DFT results

| Formula | Space group | System | Method | Result |
|---|---|---|---|---|
| Hf2PtZn | P4/mmm | - | r2SCAN | (V_xx − V_yy)/V_zz at the Hf site 0.00; electric field gradient V_zz at Zn 2.34 ×10²¹ V/m²; (V_xx − V_yy)/V_zz at the Zn site 0.00 |
| Li3CuNb4O12 | P1, triclinic | - | HSE06 | calculated SOC-corrected band gap 2.54 eV |
| Pnma SrRuO3(010) on Fm-3m Fe3Al(100) | - | - | r2SCAN+rVV10 | interface separation energy 4.62 J m⁻²; minimum distance across the interface d_min 1.84 Å; contact potential difference 0.90 eV |
| Mg2Sc2Ni | I4/mmm | -2% biaxial strain in the (001) plane | LDA | volume 18.8 Å3/atom |